Formula, Symmetry, Theory, Fröhlich α (electrons), Polaron binding energy for electrons [meV], Electron-polaron mass m_pol [m₀], Fröhlich coupling constant α for holes, Polaron binding energy for holes [meV], Hole polaron effective mass [m₀]
La6ZnGe2S14, "P3, #143", r2SCAN meta-GGA, 2.29, 66, 1.5, 2.09, 62, 1.4